{"compound": "monoclinic Rb4PtAs2 (rubidium platinum arsenide)", "space_group": "#12", "method": "PBEsol", "unit-cell volume (Z = 2) [Å³]": 543.8}
{"compound": "Ti2AlC MAX phase", "method": "r2SCAN", "cell volume [Å³]": 110.8, "number of atoms in the cell": 8}
{"compound": "tetragonal BAlN2", "space_group": "#115", "method": "PBE+D3(BJ)", "cell volume [Å³]": 32.18, "number of atoms in the cell": 4}
{"compound": "C8H8N2O4S2", "space_group": "P21/c", "method": "r2SCAN+rVV10", "volume of the conventional unit cell (48 atoms) [Å³]": 504.5}
{"compound": "tetragonal Ni-Ti compound NiTi", "space_group": "#123", "method": "MEAM (force field)", "unit cell volume [Å³]": 26.93, "number of atoms in the cell": 2, "volume per atom [Å³]": 13.47}
{"compound": "cubic In4Sn4SbP3", "space_group": "#215", "method": "PBEsol", "cell volume [Å³]": 331.3, "number of formula units Z": 1}
{"compound": "monoclinic Cs2Cu3VF12 (cesium copper vanadium fluoride)", "space_group": "#12", "method": "r2SCAN+U", "conventional cell volume (Z = 2) [Å³]": 567.4}
{"compound": "Mg4MoTeO10", "space_group": "Amm2", "method": "MACE-MPA-0 (machine-learned potential)", "cell volume V [Å³]": 397.8, "number of formula units Z": 2}
{"compound": "CaZrO3", "space_group": "R-3", "method": "r2SCAN", "unit cell volume (hexagonal axes, 30 atoms) [Å³]": 409.8}
{"compound": "rhombohedral Mn-Co compound MnCo3", "space_group": "#166", "method": "r2SCAN", "unit-cell volume (hexagonal axes) [Å³]": 419.9, "number of atoms in the cell": 36}
{"compound": "cubic Sr2TiSnO6 (strontium titanium tin oxide)", "space_group": "#225", "method": "PBE", "unit-cell volume (Z = 4) [Å³]": 522.4}
{"compound": "tetragonal Nb-W-Mo compound Nb3WMo4", "space_group": "#123", "method": "LDA", "volume of the conventional unit cell (Z = 1) [Å³]": 126.7}
{"compound": "rhombohedral MgSc3Ti9N14 (magnesium scandium titanium nitride)", "space_group": "#146", "method": "r2SCAN", "unit cell volume (hexagonal axes, Z = 3) [Å³]": 822.1, "volume per atom [Å³]": 10.15}
{"compound": "beta-Pu2O3", "method": "PBEsol", "volume of the unit cell (5 atoms) [Å³]": 70.04}
{"compound": "rhombohedral KInC2O6", "space_group": "#148", "method": "LDA", "volume of the conventional unit cell (hexagonal axes, Z = 3) [Å³]": 378.5}
{"compound": "tetragonal Bi2Ti2O7 (bismuth titanium oxide)", "space_group": "#122", "method": "r2SCAN+rVV10", "unit cell volume [Å³]": 559.2, "number of formula units Z": 4}
{"compound": "orthorhombic La2MnSnSe5 (lanthanum manganese tin selenide)", "space_group": "#36", "method": "r2SCAN+rVV10", "conventional cell volume [Å³]": 934.2, "number of atoms in the cell": 36, "volume per atom [Å³]": 25.95}
{"compound": "TaSiC2", "space_group": "P63mc", "method": "PBEsol", "volume of the unit cell [Å³]": 97.44, "number of atoms in the cell": 8, "volume per atom [Å³]": 12.18}
{"compound": "tetragonal RbKZnO2 (rubidium potassium zinc oxide)", "space_group": "#107", "method": "r2SCAN", "volume of the conventional unit cell (10 atoms) [Å³]": 216.0}
{"compound": "MoFe2B4", "space_group": "Immm", "method": "PET-OMat-S (machine-learned potential)", "cell volume V (14 atoms) [Å³]": 116.1}
{"compound": "alpha-SnSe", "method": "LDA", "unit cell volume (Z = 4) [Å³]": 205.2, "volume per atom [Å³]": 25.65}
{"compound": "rhombohedral BiSb3Te6", "space_group": "#160", "method": "CHGNet 0.3.0+D3(BJ) (machine-learned potential)", "volume of the unit cell (hexagonal axes, 30 atoms) [Å³]": 959.5}
{"compound": "monoclinic Li6Hf2O7 (lithium hafnium oxide)", "space_group": "#15", "method": "SevenNet-0 (machine-learned potential)", "conventional cell volume (Z = 4) [Å³]": 629.3}
{"compound": "Ta5Nb2MoC8", "space_group": "Pm", "method": "r2SCAN", "cell volume (16 atoms) [Å³]": 181.9}
{"compound": "monoclinic TlCuZn7Be7S16", "space_group": "#8", "method": "r2SCAN", "conventional cell volume [Å³]": 1124, "number of formula units Z": 2}
{"compound": "monoclinic In3AlSb4 (indium aluminum antimonide)", "space_group": "#7", "method": "PBEsol", "unit cell volume [Å³]": 530.8, "number of atoms in the cell": 16, "volume per atom [Å³]": 33.17}
{"compound": "La2AsTe", "space_group": "P63/mmc", "method": "r2SCAN", "cell volume V [Å³]": 258.0, "number of formula units Z": 2}
{"compound": "Cd4Se2STe", "space_group": "Pm", "method": "HSE06", "unit cell volume (8 atoms) [Å³]": 236.4, "volume per atom [Å³]": 29.55}
{"compound": "tetragonal PdCuAsSe", "space_group": "#129", "method": "OFR2", "unit-cell volume [Å³]": 173.5, "number of atoms in the cell": 8}
{"compound": "tetragonal Sr2Ca2Sb2S", "space_group": "#139", "method": "r2SCAN+rVV10", "unit-cell volume (14 atoms) [Å³]": 458.2, "volume per atom [Å³]": 32.73}
{"compound": "tetragonal Mg2Ni6C (magnesium nickel carbide)", "space_group": "#123", "method": "r2SCAN", "unit-cell volume (Z = 1) [Å³]": 100.1}
{"compound": "monoclinic MgCd3SeTe3", "space_group": "#6", "method": "HSE06", "conventional cell volume (8 atoms) [Å³]": 265.6}